Simulation summary

Calculations on BeB16N16 (P3m1) with r²SCAN yield a formation energy per atom of -1.20 eV/atom.

With r²SCAN, we obtain for YTaIr2Sb2 (Pmn21) an electron effective mass mn* (density of states) of 1.2 mₑ, an effective DOS Nc (T = 300 K) of 3.5e+19 cm⁻³, a CB1–CB2 separation of 0.00 eV, an effective hole mass of 0.68 mₑ, a mdh* of 1.7 mₑ and a VB effective density of states at 300 K of 5.4e+19 cm⁻³.